Simulation summary

With DFT (r2SCAN), we obtain for B6Co12Pr (space group R-3m) a volume of the conventional unit cell (hexagonal axes, Z = 3) of 566.0 Å³. With DFT (LDA), we obtain for Al6CoGe2 (space group P-62m) a unit cell volume of 139.2 Å³ and a number of atoms in the cell of 9.